First-principles data

Nd2O3 (0001) [P-3m1]/ZnO (0001)A [P6_3mc] stack
functional: r²SCAN+rVV10 with HSE06 band edges
remark: 4f levels left out
valence offset (film less substrate): -0.264 eV
conduction offset (film less substrate): 2.49 eV

InP (100) [F-43m]/MgGeAs2 (001) [I-42d] stack
functional: r²SCAN+rVV10 with HSE06 band edges
remark: not checked against measurements
valence offset (film less substrate): -0.23 eV
conduction offset (film less substrate): -0.36 eV

SrMoO4 (101) [I4_1/a]/InSe (0001) [P6_3/mmc] stack
functional: r²SCAN+rVV10 with HSE06 band edges
valence offset (film less substrate): -1.22 eV
conduction offset (film less substrate): 2.84 eV

I4/mcm KN3(001) on C2/c Li3TaO4(001)
functional: r²SCAN+rVV10 with HSE06 band edges
valence offset (film less substrate): 0.203 eV
conduction offset (film less substrate): -0.434 eV

CuAlTe2 (110) [I-42d]/InGaAs2 (112) [P-4m2] [zincblende (110)] stack, lattice match 2
functional: r²SCAN+rVV10
remark: not checked against measurements
valence offset (film less substrate): 0.22 eV
conduction offset (film less substrate): 1.55 eV

AlP (110) [F-43m]/Si3Ge (112) [P-4m2] [diamond structure (110)] stack
functional: r²SCAN+rVV10
remark: not checked against measurements
valence offset (film less substrate): -1.31 eV
conduction offset (film less substrate): 0.12 eV

BaO (100) [Fm-3m]/AlAs (110) [F-43m] stack
functional: r²SCAN+rVV10 with HSE06 band edges
valence offset (film less substrate): -1.36 eV
conduction offset (film less substrate): -0.115 eV

AgInSe2 (110) [I-42d]/AlInAs2 (112) [P-4m2] [zincblende (110)] stack, lattice match 2
functional: r²SCAN+rVV10 with HSE06 band edges
remark: not checked against measurements
valence offset (film less substrate): -0.40 eV
conduction offset (film less substrate): -0.92 eV

P-3m1 BaMg2P2(10-11) on P-3m1 BaMg2As2(10-11)
functional: r²SCAN+rVV10 with HSE06 band edges
valence offset (film less substrate): -0.481 eV
conduction offset (film less substrate): -0.298 eV

SmSF (001) [P4/nmm]/SrMoO4 (001) [I4_1/a] stack
functional: r²SCAN+rVV10 with HSE06 band edges
remark: 4f levels left out
valence offset (film less substrate): 2.07 eV
conduction offset (film less substrate): -1.08 eV

GeSb2Te4 (0001) [R-3m]/MnS (100) [Fm-3m] stack
functional: r²SCAN+rVV10 with HSE06 band edges
valence offset (film less substrate): 0.589 eV
conduction offset (film less substrate): -2.00 eV

CdTe (111)B [F-43m]/Te2O5 (100) [P2_1] stack
functional: r²SCAN+rVV10 with HSE06 band edges
valence offset (film less substrate): 1.85 eV
conduction offset (film less substrate): -0.190 eV